{"formula": "a-Si–C–O (84 at.% Si, 9 at.% C and 7 at.% O, ρ = 2.411 g/cm³)", "xc": "r2SCAN+rVV10", "remark": "a learned potential made the glass", "elastic modulus (E) [GPa]": 130.179, "mean bond length [angstrom]": 2.233, "ΔEf [eV atom⁻¹]": -0.039, "pressure (p) [GPa]": -1.398}
{"formula": "Dy2Zn17", "sg": "R-3m, no. 166", "xc": "r2SCAN", "imaginary dielectric function ε2 (interband only) at 0.5 eV": 90, "imaginary dielectric function ε2 (interband only) at 0.75 eV": 66, "imaginary dielectric function ε2 (interband only) at 1 eV": 43, "imaginary dielectric function ε2 (interband only) at 1.25 eV": 30, "imaginary dielectric function ε2 (interband only) at 1.5 eV": 28, "imaginary dielectric function ε2 (interband only) at 2 eV": 28}
{"formula": "Zr5Ru6Sn", "sg": "Immm, no. 71", "xc": "r2SCAN", "wavelength at the reflectance minimum [nm]": 510, "reflectivity at the dip wavelength [%]": 49}
{"formula": "AlB3SbAs3", "sg": "Pm, no. 6", "xc": "PET-OMat-S (machine-learned potential)", "G_VRH [GPa]": 70.66, "aggregate Young's modulus Y (VRH) [GPa]": 170.3, "Hill-averaged Poisson ratio": 0.205, "HV (empirical estimate) [GPa]": 10.67, "polycrystalline P-wave velocity [km/s]": 6.262, "shear sound speed (polycrystalline) [km/s]": 3.814}
{"formula": "amorphous Ta62La38 oxide", "xc": "r2SCAN+rVV10", "remark": "a learned potential made the glass; this method failed its lab check; its conductivities tend to be low", "diffuson thermal conductivity (Allen-Feldman) at room temperature [W/(m K)]": 0.685, "thermal diffusivity D at room temperature [mm²/s]": 0.308}
{"formula": "TiMoNiCo5", "sg": "Pmm2", "xc": "r2SCAN", "remark": "doubtful", "crystallographic density Dx [g/cm³]": 8.874, "avg. NN distance rNN [angstrom]": 2.518, "cell length a [angstrom]": 3.576, "b-axis length [angstrom]": 3.622, "unit-cell parameter c [angstrom]": 7.182, "⟨dNN⟩ (Co site, 12-fold coordination) [angstrom]": 2.542}
{"formula": "Rh6In2C", "sg": "P4/mmm, no. 123", "xc": "r2SCAN", "reflectivity for light of wavelength 450 nm [%]": 53, "reflectivity for light of wavelength 550 nm [%]": 66, "reflectivity for light of wavelength 633 nm [%]": 66, "reflectivity for light of wavelength 650 nm [%]": 66}
{"formula": "C11H11N5O7", "sg": "P-1, no. 2", "xc": "r2SCAN+rVV10", "energy above the hull (EAH) [meV/atom]": 494, "energy of cohesion [eV atom⁻¹]": 4.70, "crystallographic density Dx [g/cm³]": 1.66}
{"formula": "ZnInAlTeSe3", "sg": "P1, no. 1", "xc": "r2SCAN+rVV10 and r2SCAN", "remark": "signs depend on the cell's orientation", "piezoelectric coefficient d31 [pC/N]": -0.4, "piezoelectric coefficient d32 [pC/N]": 0.0, "piezoelectric coefficient d33 [pC/N]": 0.3, "piezoelectric coefficient d34 [pC/N]": -0.3, "piezoelectric coefficient d35 [pC/N]": -0.8, "piezoelectric coefficient d36 [pC/N]": 4.4}
{"formula": "BaTiSe2S", "sg": "P4/mmm, no. 123", "xc": "HSE06", "theoretical energy band gap [eV]": 0.11}
{"formula": "6R-PbI2", "sg": "R-3m, no. 166", "xc": "r2SCAN and r2SCAN+rVV10", "ωLO,max [cm⁻¹]": 125}
{"formula": "a-Si0.53Al0.47Ox", "xc": "r2SCAN+rVV10", "remark": "a learned potential made the glass; this method failed its lab check; its conductivities tend to be low", "Allen-Feldman thermal conductivity at 100 K [W/(m K)]": 0.439, "Allen-Feldman thermal conductivity at 150 K [W/(m K)]": 0.638, "Allen-Feldman thermal conductivity at 200 K [W/(m K)]": 0.782, "Allen-Feldman thermal conductivity at 250 K [W/(m K)]": 0.888, "Allen-Feldman thermal conductivity at 400 K [W/(m K)]": 1.07, "Allen-Feldman thermal conductivity at 500 K [W/(m K)]": 1.14}
{"formula": "BaSr2As4", "sg": "Fdd2, no. 43", "xc": "r2SCAN+rVV10", "energy above the hull (EAH) [meV/atom]": 12, "energy of cohesion [eV atom⁻¹]": 3.79, "crystallographic density Dx [g/cm³]": 4.87}
{"formula": "Li2AgNiF6", "sg": "P1", "xc": "r2SCAN+U", "magnetization M [μ_B/atom]": 0.10}
{"formula": "HfTi3C4", "sg": "Pm-3m", "xc": "r2SCAN", "average linear TEC at T = 100 K [×10⁻⁶ K⁻¹]": 2.1, "average linear TEC at T = 200 K [×10⁻⁶ K⁻¹]": 4.9, "average linear TEC at room temperature [×10⁻⁶ K⁻¹]": 6.4, "average linear TEC at T = 400 K [×10⁻⁶ K⁻¹]": 7.2, "average linear TEC at T = 500 K [×10⁻⁶ K⁻¹]": 7.7, "average linear TEC at T = 700 K [×10⁻⁶ K⁻¹]": 8.1}
{"formula": "AlSe", "sg": "P-6m2, no. 187", "xc": "r2SCAN+rVV10", "average Bader volume of Al [Å^3]": 9.5, "average Bader volume of Se [Å^3]": 37.2}